DFT results

At the DFT-PBEsol level, Cu3CrLa2P4 (space group P-4m2) shows a cell volume (10 atoms) of 164.4 Å³ and a volume per atom of 16.44 Å³. At the SevenNet-l3i5 (machine-learned potential) level, Ni4YB (space group P6/mmm) shows a cell volume of 149.2 Å³ and a number of formula units Z of 2. At the HSEsol level, HgMgO2 (space group R-3m) shows a cell volume (hexagonal axes) of 156.1 Å³ and a number of formula units Z of 3. At the DFT-PBEsol level, CdSrRb2P2 (space group P-4m2) shows a cell volume of 183.3 Å³ and a number of formula units Z of 1. According to PET-MAD-S 1.6 (machine-learned potential), Sr2Ag2HfSe5 (space group C2/m) has a cell volume of 505.5 Å³, a number of atoms in the cell of 20 and a volume per atom of 25.28 Å³. According to DFT-PBE, fcc In has a cell volume (4 atoms) of 110.1 Å³. At the DFT-PBEsol level, Cd5S4Se (space group R3m) shows a cell volume (hexagonal axes) of 764.0 Å³, a number of formula units Z of 3 and a volume per atom of 25.47 Å³. At the DFT-PBEsol level, ZnCa3F8 (space group Cmmm) shows a cell volume (Z = 2) of 350.3 Å³. At the HSE06+D3 level, TaSe2Br2 (space group C2/m) shows a cell volume (Z = 4) of 480.2 Å³ and a volume per atom of 24.01 Å³. According to r2SCAN+rVV10, HgThMoSe6 (space group P21) has a cell volume of 915.1 Å³ and a number of atoms in the cell of 36. According to DFT-r2SCAN, Al (space group Fm-3m) has a cell volume (4 atoms) of 63.84 Å³. At the SevenNet-0 (machine-learned potential) level, PdPtGeSi (space group Pm) shows a cell volume of 128.0 Å³ and a number of atoms in the cell of 8.